First-principles data

Yb3Ir3Ga8 (space group Immm) | r2SCAN meta-GGA | N_5d(E$_{F}$) of Yb in states/(eV·Yb atom): 0.34 | N_4f(E$_{F}$) of Yb in states/(eV·Yb atom): 2.45 | N_5d(E$_{F}$) of Ir in states/(eV·Ir atom): 0.51 | N_4s(E$_{F}$) of Ga in states/(eV·Ga atom): 0.038 | N_4p(E$_{F}$) of Ga in states/(eV·Ga atom): 0.25
monoclinic Y$_{8}$CuAg$_{2}$ (space group No. 12) | r2SCAN meta-GGA | N(E$_{F}$): 0.91 per eV per atom
B33 TiNi, Ti 2p photoelectron line, reference: titanium, in space group 194 | r2SCAN meta-GGA | Fermi-level-referenced binding energy (BE): 454.11 eV | core-level binding energy shift: 0.31 eV | initial-state contribution to the core-level shift: 0.25 eV | screening contribution to the core-level shift: 0.06 eV
hexagonal Ti$_{6}$MnGe$_{2}$ (space group No. 189) | r2SCAN meta-GGA | mean atomic volume: 16.0 Å3/atom
rhombohedral Cu$_{9}$Se$_{8}$ (space group No. 160) | r2SCAN meta-GGA | N_3d(E$_{F}$) of Cu in states/(eV·Cu atom): 0.52 | N_4p(E$_{F}$) of Se in states/(eV·Se atom): 0.92
orthorhombic YHfIr (space group No. 62) | r2SCAN meta-GGA | V$_{zz}$ at the Y nucleus: -2.38 ×10²¹ V/m² | EFG asymmetry parameter η at the Y site: 0.26 | V$_{zz}$ at the Hf nucleus: 8.47 ×10²¹ V/m² | Hf NQCC (absolute value): 690 MHz | highest Hf NQR frequency: 148 MHz
rhombohedral ZrInSeS (space group No. 160) | BEEF-vdW | formation enthalpy: -1.09 eV per atom
monoclinic Li$_{2}$CeSmSe$_{4}$ (space group No. 10) | r2SCAN meta-GGA | mean atomic volume: 24.8 Å3/atom
Cs3NaTh2S6 (space group C2/m) | r2SCAN+rVV10 | formation energy relative to the convex hull: 0.0 meV/atom | cohesive energy: 4.84 eV per atom | crystal density: 4.80 g/cm3 | SOC-corrected formation energy: -1.957 eV per atom
monoclinic Sc$_{6}$Sb$_{2}$PS$_{3}$ (space group No. 12), on the lattice of Sc6As2PS3 | DFT (PBEsol) (remark: without LO-TO splitting) | top zone-centre optical mode: 368 1/cm
K2Hf(PO4)2 (space group P-3) | r2SCAN meta-GGA | per-atom electron population of the occupied K(3p) states: 6.0 | band center ε_3p − E$_{VBM}$ of occupied K states: -11.14 eV | per-atom electron population of the occupied Hf(5d) states: 1.7 | band center ε_5d − E$_{VBM}$ of occupied Hf states: -3.86 eV | per-atom electron population of the occupied P(3p) states: 1.0 | band center ε_3p − E$_{VBM}$ of occupied P states: -4.67 eV
Ca2LaPt2PdPb3 (space group Amm2) | DFT (PBEsol) (remark: without LO-TO splitting) | top zone-centre optical mode: 183 1/cm